crystal  symmetry  functional  cell volume [Å³]  number of formula units Z
Y2Rh3AuCd2  P-4m2  r2SCAN+rVV10  146.5  1